Simulation summary

tetragonal HfSbAs in P4/nmm | DFT-r2SCAN | absorption of a small sphere in water (400 to 700 nm): 11 μm²/μm³ | absorption of a small sphere in water (700 to 1350 nm): 4.8 μm²/μm³
δ-NbN | DFT-r2SCAN | absorption of a small sphere in water (400 to 700 nm): 15 μm²/μm³ | absorption of a small sphere in water (700 to 1350 nm): 0.65 μm²/μm³
cubic Fe3Mn in Fm-3m | DFT-r2SCAN | absorption of a small sphere in water (400 to 700 nm): 17 μm²/μm³ | absorption of a small sphere in water (700 to 1350 nm): 7.6 μm²/μm³
Sc4AuZn3 in P4/mmm | DFT-r2SCAN | absorption of a small sphere in water (400 to 700 nm): 19 μm²/μm³ | absorption of a small sphere in water (700 to 1350 nm): 8.1 μm²/μm³
tetragonal InZn2Mg in P4/mmm | DFT-r2SCAN | absorption of a small sphere in water (400 to 700 nm): 4.7 μm²/μm³ | absorption of a small sphere in water (700 to 1350 nm): 1.6 μm²/μm³
orthorhombic Mg6CaSr5 in Immm | DFT-r2SCAN | absorption of a small sphere in water (400 to 700 nm): 35 μm²/μm³ | absorption of a small sphere in water (700 to 1350 nm): 9.9 μm²/μm³
tetragonal AlInPd2Ni2Hf2 in P-4m2 | DFT-r2SCAN | absorption of a small sphere in water (400 to 700 nm): 17 μm²/μm³ | absorption of a small sphere in water (700 to 1350 nm): 7.9 μm²/μm³
tetragonal PdCuOSe in P4/nmm | DFT-r2SCAN | absorption of a small sphere in water (400 to 700 nm): 19 μm²/μm³ | absorption of a small sphere in water (700 to 1350 nm): 6.3 μm²/μm³